DFT results

Calculations on GaInZnSe3S (P1) with DFT (r2SCAN) (remark: signs depend on the cell's orientation) yield a second-order non-linear optical coefficient d33 of -1.43 pm/V, a second-order non-linear optical coefficient d23 of 1.26 pm/V, a second-order non-linear optical coefficient d22 of 0.53 pm/V and a second-order non-linear optical coefficient d16 of 0.14 pm/V.
With HISS, we obtain for a (11-20) slab of NiPt2Si4 (R-3m) (9.4 Å film) (remark: doubtful: it includes the strain energy of another functional's geometry) a γ_surf of 1.43 J m-2.
With GFN1-xTB (tight binding), we obtain for Ga5PAs3Sb (Imm2) a lowest zone-center optical phonon frequency (negative if imaginary) of 32.06 cm⁻¹.
Calculations on melt-quenched amorphous Al19.5Y9.9Hf6.9Ti1.9O61.8 with r²SCAN with HSE06's shift (remark: a learned potential made the glass) yield a calculated Tauc bandgap Eg of 4.550 eV and a refractive index at 633 nm of 1.904.
With DFT (r2SCAN), we obtain for NdCsP4O12 (P2_1) an average partial charge on cesium by Bader partitioning of 0.93 e, an average partial charge on neodymium by Bader partitioning of 2.43 e, an average partial charge on phosphorus by Bader partitioning of 3.87 e and an average partial charge on oxygen by Bader partitioning of -1.57 e.
Calculations on PtNb (Pmma) with r²SCAN+rVV10 yield a cell volume per atom of 16.1 Å³ per atom.
Calculations on MoFeBa2O6 (Immm) with r²SCAN+U yield an energy above the hull (EAH) of 0.0 meV atom⁻¹ and a calculated density of 6.44 g cm⁻³.
With DFT (r2SCAN), we obtain for Ag2Pd5Ni (P2/m) (on the lattice of Pd5PtAg2) a total magnetic moment per atom of 0.26 μ_B/atom.
With DFT (r2SCAN), we obtain for TaPd8Al2 (Immm) a tantalum 5d density of states at the Fermi energy per eV per tantalum atom of 0.75, a palladium 4d density of states at the Fermi energy per eV per palladium atom of 0.16 and an aluminum 3p density of states at the Fermi energy per eV per aluminum atom of 0.34.
Calculations on the (33-1) surface of Ni5Si3 (C2/c) (no spin) with DFT (r2SCAN) yield a workfunction of 5.03 eV.
With PET-OMat-S (machine-learned potential), we obtain for Mn4Pd4Fe (C2/m) (remark: not the ground state) a B0 of 115 GPa.
Calculations on In2AgMg8 (P4/mmm) with DFT (r2SCAN) yield an imaginary part of the interband dielectric function at 0.5 eV of 91, an imaginary part of the interband dielectric function at 0.75 eV of 68, an imaginary part of the interband dielectric function at 1 eV of 57, an imaginary part of the interband dielectric function at 1.25 eV of 48, an imaginary part of the interband dielectric function at 1.5 eV of 40 and an imaginary part of the interband dielectric function at 2 eV of 17.
With hybrid DFT (HSE06), we obtain for FeVSe4 (P21/m) a calculated E_gap of 0.00 eV.
With r²SCAN+rVV10, we obtain for a (3 1 0) slab of PbSc3N (Pm-3m) a γ_surf of 1.52 J m-2.
Calculations on ThP2O6F2 (P-3m1) with r²SCAN+rVV10 yield a hole effective mass in the ab plane of 2.4 mₑ and a hole effective mass along the c axis of 5.3 mₑ.
Calculations on C7H6N2S2 (P2_1/c) with r²SCAN+rVV10 shifted to the HSE06 gap yield a refractive index at 589 nm in a direction 23° from the a axis of 1.92, a refractive index at 589 nm at 44° to the c axis of 2.15 and a refractive index along the b axis at 589 nm of 2.22.
With DFT (r2SCAN), we obtain for RhLaF6 (R-3) an energy offset between the first and second valence bands of 0.00 eV.
With DFT (r2SCAN), we obtain for Zn3CuPd2Hf3 (P-62m) a formation energy per atom of -0.47 eV per atom.
Calculations on Fm-3m Rb2O(110) on Pmc21 ScAlN2(110) [wurtzite (10-10)] with r²SCAN+rVV10 yield a work of separation (WoS) of 2.00 J m-2, a shortest distance across the interface of 1.99 Å and an interface dipole potential of -2.02 eV.
With r²SCAN+rVV10, we obtain for PuTl2I2Br4 (Immm) an energy above the hull (EAH) of 71 meV atom⁻¹, a cohesive energy of 3.10 eV per atom, a calculated density of 6.04 g cm⁻³ and a formation energy with SOC of -1.152 eV per atom.
With r²SCAN+U, we obtain for CrLuO3 (Pnma) a formation energy per atom of -3.19 eV per atom.
Calculations on Al2Pt2Pd (P4/mbm) with DFT (r2SCAN) yield a formation energy per atom of -0.92 eV per atom.
Calculations on InRhFeHf (F-43m) with MACE-MPA-0 (machine-learned potential) yield a longitudinal sound velocity vl (polycrystalline) of 4.548 km s⁻¹, a polycrystalline shear wave velocity of 2.425 km s⁻¹ and a Debye temperature from elastic wave velocities of 318.0 K.
With r²SCAN with HSE06 band edges, we obtain for sulfur-site oxygen in pyrite-type RuS2 (Pa-3) (in the growth that favours it most) an energy of defect formation with the Fermi level at the gap centre of 1.02 eV.